r²SCAN run on Y8Ag2In (C2/m) finished: energy above the convex hull = 33 meV per atom, crystal binding energy relative to isolated atoms = 3.96 eV atom⁻¹, DOS(EF) = 0.55 per eV per atom, γ_bare = 14.3 mJ/(mol K²), theoretical density = 5.44 g/cm3
r²SCAN run on LaY3S4 (Cmmm) finished: energy above the convex hull = 14 meV per atom, crystal binding energy relative to isolated atoms = 5.81 eV atom⁻¹, DOS(EF) = 0.46 per eV per atom, γ_bare = 8.64 mJ/(mol K²), theoretical density = 4.99 g/cm3
r²SCAN run on TiMo (Cmmm) finished: frequency of the lowest Γ-point optical mode (negative values denote imaginary frequencies) = 168.7 cm^-1, average linear CTE at 300 K = 7.828 ×10⁻⁶ K⁻¹, overall Grueneisen parameter (T = 300 K) = 1.720, isobaric heat capacity Cp at T = 300 K = 48.62 J/(mol K), entropy at 298.15 K = 61.50 J/(mol K)
PBEsol+DMFT run on Ti4NbCo5 (P4/mmm) finished: Sommerfeld coefficient γ = 48.83 mJ/(mol K²)
PBEsol+DMFT run on YCoAl5 (P4/mmm), +1% [100] uniaxial strain finished: Sommerfeld coefficient γ = 4.718 mJ/(mol K²)
GGA-PBEsol run on Ni2CuIn (P4/mmm) finished: frequency of the lowest Γ-point optical mode (negative values denote imaginary frequencies) = 125.4 cm^-1, average linear CTE at 300 K = 13.44 ×10⁻⁶ K⁻¹, overall Grueneisen parameter (T = 300 K) = 2.139, isobaric heat capacity Cp at T = 300 K = 97.80 J/(mol K), entropy at 298.15 K = 132.48 J/(mol K)
r²SCAN run on CaPtGa2 (Cmcm) finished: S_vib(50 K) = 18.8 J/(mol K), S_vib(100 K) = 56.8 J/(mol K), S_vib(200 K) = 114.0 J/(mol K), S_vib(298 K) = 151.6 J/(mol K), S_vib(600 K) = 219.6 J/(mol K), S_vib(1000 K) = 270.4 J/(mol K)
r²SCAN run on Mg3IrBi (Pmma) finished: energy above the convex hull = 98 meV per atom, crystal binding energy relative to isolated atoms = 3.16 eV atom⁻¹, DOS(EF) = 0.28 per eV per atom, γ_bare = 3.35 mJ/(mol K²), theoretical density = 7.26 g/cm3, ΔEf with SOC = -0.232 eV atom⁻¹
r²SCAN run on Ca2Rh3Si5 (C2/c) finished: energy above the convex hull = 7 meV per atom, crystal binding energy relative to isolated atoms = 5.23 eV atom⁻¹, DOS(EF) = 0.28 per eV per atom, γ_bare = 6.5 mJ/(mol K²), theoretical density = 5.35 g/cm3
r²SCAN run on Bi2TiO5 (Cmc2_1) finished: constant-volume heat capacity at 50 K = 44.0 J/(mol K), constant-volume heat capacity at 100 K = 85.6 J/(mol K), constant-volume heat capacity at 200 K = 135.2 J/(mol K), constant-volume heat capacity at 298 K = 160.8 J/(mol K), constant-volume heat capacity at 600 K = 187.2 J/(mol K), constant-volume heat capacity at 1000 K = 195.2 J/(mol K)
r²SCAN run on a-B28Fe67Hf5 (remark: a learned potential made the glass) finished: phonon contribution to the entropy at 300 K = 2.81 k_B per atom, zero-point energy = 53.8 meV per atom
r2SCAN+U run on BaNiP2O7 (barium nickel pyrophosphate) (P-1) finished: S_vib(50 K) = 16 J/(mol K), S_vib(100 K) = 56 J/(mol K), S_vib(200 K) = 134 J/(mol K), S_vib(298 K) = 200 J/(mol K), S_vib(600 K) = 349 J/(mol K), S_vib(1000 K) = 476 J/(mol K)